{"formula": "Sr2InAs2", "sg": "Cmc21", "xc": "r2SCAN+rVV10", "interband contribution to ε2 at 3 eV": 11, "interband contribution to ε2 at 5 eV": 7.5}
{"formula": "BiSn5Te4", "sg": "I4/mmm, #139", "xc": "r2SCAN+rVV10", "interband contribution to ε2 at 0.5 eV": 34, "interband contribution to ε2 at 0.75 eV": 40, "interband contribution to ε2 at 1 eV": 67, "interband contribution to ε2 at 1.25 eV": 75, "interband contribution to ε2 at 1.5 eV": 80, "interband contribution to ε2 at 2 eV": 31}
{"formula": "ZnMnN", "sg": "R3m, #160", "xc": "r2SCAN", "interband contribution to ε2 at 0.5 eV": 16, "interband contribution to ε2 at 0.75 eV": 25, "interband contribution to ε2 at 1 eV": 21, "interband contribution to ε2 at 1.25 eV": 18, "interband contribution to ε2 at 1.5 eV": 19, "interband contribution to ε2 at 2 eV": 16}
{"formula": "Li5Ca7Sn11", "sg": "Cmcm, #63", "xc": "r2SCAN", "interband contribution to ε2 at 3 eV": 13, "interband contribution to ε2 at 5 eV": 6.3}
{"formula": "Ta2MoS6", "sg": "C2/m, #12", "xc": "r2SCAN+rVV10", "interband contribution to ε2 at 0.5 eV": 9.9, "interband contribution to ε2 at 0.75 eV": 5.7, "interband contribution to ε2 at 1 eV": 6.9, "interband contribution to ε2 at 1.25 eV": 6.8, "interband contribution to ε2 at 1.5 eV": 6.3, "interband contribution to ε2 at 2 eV": 8.4}
{"formula": "CsCl-type europium(II) selenide", "xc": "r2SCAN+rVV10", "interband contribution to ε2 at 3 eV": 5.5, "interband contribution to ε2 at 5 eV": 9.8}
{"formula": "Rh2In", "sg": "Pnma, #62", "xc": "r2SCAN", "interband contribution to ε2 at 3 eV": 12, "interband contribution to ε2 at 5 eV": 6.1}
{"formula": "Ca6Mg2In", "sg": "P-3m1, #164", "xc": "r2SCAN", "interband contribution to ε2 at 0.5 eV": 80, "interband contribution to ε2 at 0.75 eV": 44, "interband contribution to ε2 at 1 eV": 29, "interband contribution to ε2 at 1.25 eV": 18, "interband contribution to ε2 at 1.5 eV": 12, "interband contribution to ε2 at 2 eV": 6.3}
{"formula": "Ca5Au2Cd", "sg": "I4/mcm, #140", "xc": "r2SCAN", "interband contribution to ε2 at 3 eV": 1.5, "interband contribution to ε2 at 5 eV": 3.9}
{"formula": "C36 TiCr2", "sg": "P63/mmc", "xc": "r2SCAN", "interband contribution to ε2 at 0.5 eV": 53, "interband contribution to ε2 at 0.75 eV": 53, "interband contribution to ε2 at 1 eV": 50, "interband contribution to ε2 at 1.25 eV": 53, "interband contribution to ε2 at 1.5 eV": 56, "interband contribution to ε2 at 2 eV": 37}
{"formula": "BaIn2Sb2", "sg": "P63/mmc", "xc": "r2SCAN+rVV10", "interband contribution to ε2 at 3 eV": 22, "interband contribution to ε2 at 5 eV": 7.4}
{"formula": "Pt2NbGa", "sg": "P63/mmc", "xc": "r2SCAN", "interband contribution to ε2 at 3 eV": 19, "interband contribution to ε2 at 5 eV": 11}
{"formula": "Zr2SnN", "sg": "R-3m, #166", "xc": "r2SCAN", "interband contribution to ε2 at 0.5 eV": 53, "interband contribution to ε2 at 0.75 eV": 55, "interband contribution to ε2 at 1 eV": 39, "interband contribution to ε2 at 1.25 eV": 26, "interband contribution to ε2 at 1.5 eV": 21, "interband contribution to ε2 at 2 eV": 14}
{"formula": "CuPd2PtO6", "sg": "Cmmm", "xc": "r2SCAN+U", "interband contribution to ε2 at 0.5 eV": 3.3, "interband contribution to ε2 at 0.75 eV": 6.2, "interband contribution to ε2 at 1 eV": 9.0, "interband contribution to ε2 at 1.25 eV": 16, "interband contribution to ε2 at 1.5 eV": 15, "interband contribution to ε2 at 2 eV": 12}
{"formula": "ordered NiGe0.25Si0.75", "sg": "P2_1/m, #11", "xc": "r2SCAN", "interband contribution to ε2 at 0.5 eV": 19, "interband contribution to ε2 at 0.75 eV": 17, "interband contribution to ε2 at 1 eV": 13, "interband contribution to ε2 at 1.25 eV": 13, "interband contribution to ε2 at 1.5 eV": 17, "interband contribution to ε2 at 2 eV": 22}
{"formula": "Zr3Pt3Zn2Al", "sg": "Amm2, #38", "xc": "r2SCAN", "interband contribution to ε2 at 0.5 eV": 68, "interband contribution to ε2 at 0.75 eV": 45, "interband contribution to ε2 at 1 eV": 23, "interband contribution to ε2 at 1.25 eV": 17, "interband contribution to ε2 at 1.5 eV": 21, "interband contribution to ε2 at 2 eV": 28}
{"formula": "LaNiAg2", "sg": "Cmcm", "xc": "r2SCAN", "interband contribution to ε2 at 3 eV": 11, "interband contribution to ε2 at 5 eV": 5.9}
{"formula": "LaNiPtZn", "sg": "R3m, #160", "xc": "r2SCAN", "interband contribution to ε2 at 0.5 eV": 87, "interband contribution to ε2 at 0.75 eV": 45, "interband contribution to ε2 at 1 eV": 26, "interband contribution to ε2 at 1.25 eV": 21, "interband contribution to ε2 at 1.5 eV": 22, "interband contribution to ε2 at 2 eV": 19}
{"formula": "LaMgIrGe2", "sg": "I-4m2, #119", "xc": "r2SCAN", "interband contribution to ε2 at 0.5 eV": 41, "interband contribution to ε2 at 0.75 eV": 40, "interband contribution to ε2 at 1 eV": 29, "interband contribution to ε2 at 1.25 eV": 21, "interband contribution to ε2 at 1.5 eV": 18, "interband contribution to ε2 at 2 eV": 17}
{"formula": "Rh2SnAs", "sg": "Pmn2_1, #31", "xc": "r2SCAN", "interband contribution to ε2 at 0.5 eV": 8.4, "interband contribution to ε2 at 0.75 eV": 15, "interband contribution to ε2 at 1 eV": 22, "interband contribution to ε2 at 1.25 eV": 22, "interband contribution to ε2 at 1.5 eV": 21, "interband contribution to ε2 at 2 eV": 20}
{"formula": "BaPd4Pt", "sg": "Cmmm, #65", "xc": "r2SCAN", "interband contribution to ε2 at 0.5 eV": 48, "interband contribution to ε2 at 0.75 eV": 33, "interband contribution to ε2 at 1 eV": 29, "interband contribution to ε2 at 1.25 eV": 30, "interband contribution to ε2 at 1.5 eV": 28, "interband contribution to ε2 at 2 eV": 18}
{"formula": "Cu3Sb (tricopper antimonide)", "sg": "Fm-3m, #225", "xc": "r2SCAN", "interband contribution to ε2 at 0.5 eV": 26, "interband contribution to ε2 at 0.75 eV": 24, "interband contribution to ε2 at 1 eV": 36, "interband contribution to ε2 at 1.25 eV": 43, "interband contribution to ε2 at 1.5 eV": 33, "interband contribution to ε2 at 2 eV": 44}
{"formula": "Cu4Au2Al", "sg": "I4/mmm, #139", "xc": "r2SCAN", "interband contribution to ε2 at 3 eV": 8.9, "interband contribution to ε2 at 5 eV": 5.9}
{"formula": "Sc2InAlC", "sg": "P4/mmm, #123", "xc": "r2SCAN", "interband contribution to ε2 at 0.5 eV": 27, "interband contribution to ε2 at 0.75 eV": 30, "interband contribution to ε2 at 1 eV": 41, "interband contribution to ε2 at 1.25 eV": 32, "interband contribution to ε2 at 1.5 eV": 23, "interband contribution to ε2 at 2 eV": 21}